crystal & symmetry & method & G-modulus [GPa] & modulus of elasticity [GPa] & Poisson's ratio (μ) & mass density [g cm⁻³] & bulk modulus [GPa] & Ranganathan–Ostoja-Starzewski anisotropy index \\
\hline
Sc5MgAl3 & P63/mcm & r²SCAN & 52.9 & 127 & 0.20 & 2.91 & 70.8 & 0.10 \\